Formula; Method; Wire-grid ER (365 nm) [dB]; Optical transmittance of the wire grid at a wavelength of 365 nm [%]
zincblende magnesium selenide; Meep, on r²SCAN with the gap of HSE06; 0.1; 96